IrCu7 [Fm-3m] was studied in PBEsol, where its unit-cell volume (32 atoms) equals 376.5 Å³.
TiTaAlC [P$\bar{3}$m1, No. 164] was studied in r2SCAN, where its unit-cell volume equals 112.6 Å³ and its number of formula units Z equals 2.
Within r2SCAN, RhZnGa [Pmmm, No. 47] is found to have a unit-cell volume of 49.98 Å³, a number of atoms in the cell of 3 and a volume per atom of 16.66 Å³.
CdMgSTe [R3m] was studied in TPSS, where its unit-cell volume (hexagonal axes) equals 351.8 Å³ and its number of formula units Z equals 3.